Lu1 O4 U1 (R$\bar{3}$m, No. 166) | r2SCAN+U | hole mass (in the ab plane) 4.2 m_e
Hf4 N1 (Pm$\bar{3}$m, No. 221), (111) surface plane, terminated by 4 Hf over N | r²SCAN | work function 4.51 eV
Ac1 Bi1 O1 S2 (P4/nmm, No. 129) | r2SCAN + spin-orbit coupling | valence spin splitting 0.00 meV | valence spin splitting coefficient α 0.00 eV Å | conduction spin splitting 0.00 meV | conduction spin splitting coefficient α 0.00 eV Å
MoB$_{3}$ (molybdenum triboride) (R$\bar{3}$m, No. 166) | r²SCAN | electron phonon coupling lambda 0.24 | three lowest branches share of lambda 18 % | superconducting temperature 0.00 K | superconducting temperature anisotropic 0.00 K | Sommerfeld coefficient with phonon enhancement 1.3 mJ/(K² mol of formula units) | states of both spins at Fermi level 0.11 per eV per atom
Co2 In3 (P$\bar{3}$m1, No. 164), neutral indium self-interstitial, 30 atoms per supercell | HSE | density of states within about 0.4 eV of the Fermi level 0.234 states/eV per atom | spin polarisation near the Fermi level 0.16 % | largest spin moment on one atom 1.687 μB
InAs/Al0.3125Ga0.6875Sb on GaSb(001) | HSE06 + spin-orbit coupling | electron barrier from the first layer into the second 1.189 eV | hole barrier from the first layer into the second -0.468 eV | calculated first layer's gap 0.263 eV | calculated second layer's gap 0.984 eV
Ni3 S2 Se2 Ti1 (Cmm2, No. 35) | HSE | calculated least direct gap 1.36 eV
Ba3 Ca1 O6 Pd1 (R$\bar{3}$c, No. 167), hole transport | HSE06 + spin-orbit coupling | Seebeck coefficient at 600 K (doping 1e+18 per cm³) 718 μV/K | Seebeck coefficient at 600 K (doping 1e+19 per cm³) 520 μV/K | Seebeck coefficient at 600 K (doping 1e+20 per cm³) 324 μV/K | Seebeck coefficient at 600 K (doping 1e+21 per cm³) 146 μV/K